1. delafossite CuYO2 [R-3m]: PET-MAD-S 1.6 (machine-learned potential) unit cell volume (hexagonal axes, 12 atoms) 183.5 Å³
2. MoGeSi [Cmmm, orthorhombic]: PBEsol unit cell volume (12 atoms) 168.6 Å³
3. NaAg5Br8 [I-4]: r²SCAN+rVV10 unit cell volume 696.9 Å³, number of formula units Z 2
4. Al₄CuRu [I422, tetragonal]: SevenNet-l3i5 (machine-learned potential) unit cell volume (12 atoms) 187.1 Å³
5. CaN₂ (calcium pernitride) [I4/mmm, tetragonal]: r2SCAN unit cell volume (Z = 2) 77.28 Å³
6. TaTiBa₂O₆ [Fm3̄m, cubic]: PBEsol unit cell volume 521.7 Å³, number of formula units Z 4
7. Fe₄CaBaO₇ [Cc, monoclinic]: r²SCAN+U unit cell volume 729.0 Å³, number of atoms in the cell 52, volume per atom 14.02 Å³
8. CaZnAs2 [P4/nmm]: r2SCAN unit cell volume 167.1 Å³, number of atoms in the cell 8
9. In₄IrCu [P4/mmm, tetragonal]: MS-PBEl unit cell volume (6 atoms) 126.5 Å³
10. Tl3VS4 [I-43m]: r²SCAN+SOC unit cell volume (16 atoms) 434.0 Å³, volume per atom 27.12 Å³
11. Co₅W [Cmmm, orthorhombic]: SevenNet-0 (machine-learned potential) unit cell volume 137.4 Å³, number of atoms in the cell 12
12. LiInGeO4 [Pnma]: HSE06 unit cell volume 327.6 Å³, number of atoms in the cell 28
13. YIrCoSi2 [I-4m2]: HSE06 unit cell volume (10 atoms) 153.9 Å³, volume per atom 15.39 Å³
14. Sb₄Te₃ [R3̄m, rhombohedral]: r2SCAN unit cell volume (hexagonal axes, 21 atoms) 700.0 Å³
15. Ba3Nb2O6N [I4/mmm]: r2SCAN unit cell volume (24 atoms) 364.1 Å³, volume per atom 15.17 Å³
16. GaAl₂Ag₃Au₃Y₃ [Imm2, orthorhombic]: HSE06 unit cell volume 472.6 Å³, number of atoms in the cell 24
17. ZnCdRb₂Sb₂ [P6̄m2, hexagonal]: LAK unit cell volume 226.2 Å³, number of formula units Z 1, volume per atom 37.70 Å³
18. GaSrS₃ [P2₁/c, monoclinic]: r2SCAN unit cell volume 470.2 Å³, number of formula units Z 4
19. HfTi₂O₅ [Cm, monoclinic]: GFN1-xTB (tight binding) unit cell volume (32 atoms) 343.5 Å³
20. Cu₂GeO₃ [Imm2, orthorhombic]: HSE06 (remark: doubtful: it relaxed to a cell whose proportions differ from the given one's by over 8%) unit cell volume (12 atoms) 149.0 Å³
21. Hf₂PbBaO₆ [P4/mmm, tetragonal]: PBEsol unit cell volume (Z = 1) 142.6 Å³, volume per atom 14.26 Å³
22. TiMnCoSn [F-43m]: HSE06 unit cell volume 216.0 Å³, number of formula units Z 4
23. SnAu [I4/mmm, tetragonal]: PET-OMAD-S (machine-learned potential) unit cell volume 90.96 Å³, number of formula units Z 2
24. ClF₃ (chlorine trifluoride) [Cmc2₁, orthorhombic]: PBEsol+D3 unit cell volume 222.6 Å³, number of atoms in the cell 16